tetragonal BaCu2S2 / GW (G0W0@r2SCAN) / spectral weight of the quasiparticle peak at the VBM: 0.71 / quasiparticle residue at the bottom of the conduction band: 0.79
Cd2ZnO3 (Imm2) / GW (G0W0@HSE06) / spectral weight of the quasiparticle peak at the VBM: 0.75 / quasiparticle residue at the bottom of the conduction band: 0.82
LaAuS2 (Pnnm) / GW (G0W0@r2SCAN) / spectral weight of the quasiparticle peak at the VBM: 0.76 / quasiparticle residue at the bottom of the conduction band: 0.80
IrGeAs (P21/c) / GW (G0W0@HSE06) / spectral weight of the quasiparticle peak at the VBM: 0.80 / quasiparticle residue at the bottom of the conduction band: 0.78
Sr3Cu2Zn2As4 (P-3m1) / GW (G0W0@HSE06) / spectral weight of the quasiparticle peak at the VBM: 0.77 / quasiparticle residue at the bottom of the conduction band: 0.80
Ta2VO6 (P4_2/mnm) / GW (G0W0@r2SCAN) / spectral weight of the quasiparticle peak at the VBM: 0.59 / quasiparticle residue at the bottom of the conduction band: 0.74
AgCuInGaTe4 (I-4) / GW (G0W0@r2SCAN) / spectral weight of the quasiparticle peak at the VBM: 0.73 / quasiparticle residue at the bottom of the conduction band: 0.76